DFT results

## pseudobrookite-type Ti2FeO5
DFT-r2SCAN results
density: 4.20 g/cm³
energy above competing phases: 17 meV/atom
cohesive energy: 6.37 eV/atom